Mg4SiS6 in Cc by DFT-r2SCAN (remark: signs depend on the cell's orientation) -> ionic contribution to the electro-optic coefficient r23 -0.83 pm/V, ionic contribution to the electro-optic coefficient r31 -0.21 pm/V, ionic contribution to the electro-optic coefficient r53 -0.12 pm/V, ionic contribution to the electro-optic coefficient r13 -0.32 pm/V, ionic contribution to the electro-optic coefficient r33 0.00 pm/V, ionic contribution to the electro-optic coefficient r21 0.32 pm/V